DFT-r2SCAN gives Ca2NiCuAs2 in P-6m2 an ε′(633 nm) of 4.9 and an imaginary part of the dielectric constant at a wavelength of 633 nm of 7.9.

DFT-r2SCAN predicts that MgRh$_{6}$Zn$_{5}$ in Immm has an ε′(633 nm) of -1.6 and an imaginary part of the dielectric constant at a wavelength of 633 nm of 9.7.

DFT-r2SCAN predicts that SrZnIn in C2/m has an ε′(633 nm) of -4.9 and an imaginary part of the dielectric constant at a wavelength of 633 nm of 25.

DFT-r2SCAN gives Cu$_{7}$Al$_{3}$ in C2/m an ε′(633 nm) of -4.3 and an imaginary part of the dielectric constant at a wavelength of 633 nm of 10.

r²SCAN+rVV10 gives Sn$_{3}$As$_{4}$ in C2/m an ε′(633 nm) of 0.40 and an imaginary part of the dielectric constant at a wavelength of 633 nm of 23.

DFT-r2SCAN gives EuMg$_{2}$Si$_{2}$ in I4/mmm an ε′(633 nm) of 7.8 and an imaginary part of the dielectric constant at a wavelength of 633 nm of 15.

DFT-r2SCAN predicts that SrRh$_{6}$Bi$_{4}$ in P$\bar{6}$m2 has an ε′(633 nm) of 2.5 and an imaginary part of the dielectric constant at a wavelength of 633 nm of 23.

DFT-r2SCAN gives Ca$_{2}$GaSi$_{3}$ in Fmmm an ε′(633 nm) of -2.3 and an imaginary part of the dielectric constant at a wavelength of 633 nm of 5.5.